## Ag₃Ba₂Sb₅ in C2/c
r2SCAN+rVV10 results
energy above hull: 96 meV/atom
cohesive energy: 3.27 eV/atom
states at Fermi level: 0.37 per eV per atom
unenhanced Sommerfeld coefficient: 8.7 mJ/(mol K²)
density: 6.98 g/cm³
formation energy with spin-orbit coupling: -0.482 eV/atom

## LiPtVZn in F4̄3m
PBEsol+DMFT results
electronic heat capacity coefficient γ: 0.372 mJ/(mol K²)

## Al₄CoPt₃ in R3
PBEsol+DMFT results
electronic heat capacity coefficient γ: 17.832 mJ/(mol K²)

## AuNiP in P4/nmm
PBEsol+DMFT results
electronic heat capacity coefficient γ: 4.893 mJ/(mol K²)

## η-CFe₃W₃
r²SCAN results
energy above hull: 91 meV/atom
cohesive energy: 6.46 eV/atom
states at Fermi level: 0.70 per eV per atom
unenhanced Sommerfeld coefficient: 11.55 mJ/(mol K²)
density: 13.92 g/cm³
formation energy with spin-orbit coupling: 0.049 eV/atom

## C₅Hf₄V, (001)-oriented film, around 11 Å thick, {100} surface in the parent cubic setting, substitutional Si on the outermost C sites
PBEsol+DMFT results
electronic heat capacity coefficient γ: 11.67 mJ/(mol K²)

## HfTaFe2 in P4/mmm
r²SCAN results
energy above hull: 118 meV/atom
cohesive energy: 5.99 eV/atom
states at Fermi level: 0.56 per eV per atom
unenhanced Sommerfeld coefficient: 5.28 mJ/(mol K²)
density: 13.17 g/cm³
formation energy with spin-orbit coupling: -0.093 eV/atom

## MoCo4Pt in F-43m, +3% biaxial strain in the (001) plane
PBEsol+DMFT results
electronic heat capacity coefficient γ: 54.960 mJ/(mol K²)

## CaCo2F6 in P-31m
r2SCAN+U results
vibrational entropy (50 K): 15.3 J/(mol K)
vibrational entropy (100 K): 56.7 J/(mol K)
vibrational entropy (200 K): 146.7 J/(mol K)
vibrational entropy (298 K): 218.7 J/(mol K)
vibrational entropy (600 K): 363.6 J/(mol K)
vibrational entropy (1000 K): 475.2 J/(mol K)

## amorphous Al₀.₄₈La₀.₂₃B₀.₁₆Si₀.₁₃O₀.₉₃₅N₀.₄₂
r2SCAN+rVV10 results
remark: a learned potential made the glass
vibrational entropy at 300 K: 1.88 k_B per atom
zero-point energy: 91.3 meV/atom

## O₄SiSn in P1̄
a learned potential, harmonic, on a structure that the potential relaxed and DFT didn't results
ratio of the lowest phonon gap's upper edge to its lower (1 if there is no gap) by a learned potential: 1.01
zero-point energy by a learned potential: 90.7 meV per atom
vibrational entropy at 298 K by a learned potential: 87.0 J/(mol K)

## Ag₂Al₁₀Sr in Fmmm
r²SCAN results
energy above hull: 63 meV/atom
cohesive energy: 3.42 eV/atom
states at Fermi level: 0.34 per eV per atom
unenhanced Sommerfeld coefficient: 10.5 mJ/(mol K²)
density: 4.03 g/cm³

## Co₃Hf₂Si₅ in Cmc2₁
r²SCAN results
energy above hull: 47 meV/atom
cohesive energy: 5.64 eV/atom
states at Fermi level: 0.27 per eV per atom
unenhanced Sommerfeld coefficient: 6.4 mJ/(mol K²)
density: 8.39 g/cm³
formation energy with spin-orbit coupling: -0.613 eV/atom

## PbF2 in Fm-3m
r²SCAN results
lowest optical phonon at the zone centre (negative if imaginary): 113.8 cm⁻¹
mean linear thermal expansion coefficient at 300 K: 25.09 10⁻⁶/K
mean Grüneisen parameter at 300 K: 2.609
heat capacity at constant pressure at 300 K: 74.94 J/(mol K)
entropy at 298.15 K: 110.10 J/(mol K)
expt.: linear thermal expansion coefficient = 29 10⁻⁶/K (cubic, single crystal), Grüneisen parameter = 0.8 (fluorite, low-temperature limit), heat capacity = 74.27 J/(mol K) (beta, 298.15 K), standard entropy = 114.43 J/(mol K) (beta)

## Ge₄Pt₂Rh in C2/m
PBEsol+DMFT results
electronic heat capacity coefficient γ: 3.738 mJ/(mol K²)

## NiPS3 in R-3
r2SCAN+rVV10 results
vibrational entropy (50 K): 0.19 k_B per atom
vibrational entropy (100 K): 0.77 k_B per atom
vibrational entropy (200 K): 2.00 k_B per atom
vibrational entropy (298 K): 2.95 k_B per atom
vibrational entropy (600 K): 4.86 k_B per atom
vibrational entropy (1000 K): 6.35 k_B per atom

## Ba₂MgRh₂ in Immm
r²SCAN results
energy above hull: 65 meV/atom
cohesive energy: 3.59 eV/atom
states at Fermi level: 0.34 per eV per atom
unenhanced Sommerfeld coefficient: 4.00 mJ/(mol K²)
density: 6.47 g/cm³

## BY in Cmcm
r2SCAN+rVV10 results
isochoric heat capacity (50 K): 8.6 J/(mol K)
isochoric heat capacity (100 K): 19.8 J/(mol K)
isochoric heat capacity (200 K): 32.4 J/(mol K)
isochoric heat capacity (298 K): 39.0 J/(mol K)
isochoric heat capacity (600 K): 46.2 J/(mol K)
isochoric heat capacity (1000 K): 48.4 J/(mol K)

## Ir₂Mg₆Rh in P3̄m1
PBEsol+DMFT results
electronic heat capacity coefficient γ: 8.136 mJ/(mol K²)

## BaYCo4P4 in P4/mmm, at 3 GPa
PBEsol+DMFT results
electronic heat capacity coefficient γ: 25.90 mJ/(mol K²)

## BaNb₅O₈ in P4/m, -0.75% biaxial strain parallel to (001)
PBEsol+DMFT results
electronic heat capacity coefficient γ: 4.91 mJ/(mol K²)

## PtRu₃Y₂ in R3̄m
PBEsol+DMFT results
electronic heat capacity coefficient γ: 10.416 mJ/(mol K²)

## CoCu₂In₂ in P3m1, pressure: 16 GPa
PBEsol+DMFT results
electronic heat capacity coefficient γ: 11.555 mJ/(mol K²)

## Ag2CdSiSe4 in I-42m
r2SCAN+rVV10, harmonic results
top of the phonon spectrum by r2SCAN: 427 cm⁻¹
vibrational entropy at 298 K by r2SCAN: 335.2 J/(mol K)
most imaginary phonon (negative, or 0 if there is none) by r2SCAN: 0 cm⁻¹
mean frequency of Ag's vibrations by r2SCAN: 74 cm⁻¹
mean force constant of Ag by r2SCAN with dispersion forces: 53.2 N/m